Simulation summary

| Formula | Theory | Remark | ρ (insulator) [g/cm^3] | Electronic contribution to the insulator's dielectric constant |
|---|---|---|---|---|
| GaN channel with an a-Lu0.9Hf0.1O1.55 dielectric | r²SCAN | a learned potential made the glass | 9.346 | 3.717 |
| SiGe3 channel with an a-Ga0.9Dy0.1O1.5 dielectric | r²SCAN | a learned potential made the glass; this method failed its lab check | 5.430 | 3.456 |
| amorphous La0.8Al0.2O1.29N0.14 on Si3Ge | r²SCAN | a learned potential made the glass; this method failed its lab check | 5.644 | 4.203 |
| 4H-SiC channel with an a-P0.6Mg0.4O1.63N0.18 dielectric | r²SCAN | a learned potential made the glass | 2.210 | 2.177 |
| GaN channel with an a-Nd2O3 dielectric | r²SCAN | a learned potential made the glass | 6.466 | 4.085 |
| Si3Ge channel with an a-Zr0.7Ta0.3O2.15 dielectric | r²SCAN | a learned potential made the glass; this method failed its lab check | 5.855 | 4.236 |
| GaN channel with an a-B0.7Y0.3O1.5 dielectric | r²SCAN | a learned potential made the glass | 3.009 | 2.673 |
| GaN channel with an a-Y0.8B0.2O1.5 dielectric | r²SCAN | a learned potential made the glass | 4.644 | 3.520 |